Calculated properties

compound  space group  functional  result
CsTlPb  Imma  DFT (r2SCAN)  volume of the unit cell (Z = 4) 456.2 Å³
Ti2VMoSi4  Pmm2  DFT (r2SCAN)  volume of the unit cell (Z = 1) 114.4 Å³
orthorhombic BaSiO3  -  rigid-ion Morse (force field)  volume of the unit cell 329.2 Å³; number of formula units Z 4
Cr2MoRh6Pt3  C2/m  SevenNet-0 (machine-learned potential)  volume of the unit cell (24 atoms) 345.8 Å³; volume per atom 14.41 Å³